Simulation summary

We ran DFT (r2SCAN) on Nb2Ir3Pt3 (Fmmm, #69) and found that its avg. distance from Pt to its 12 NNs is 2.782 angstrom.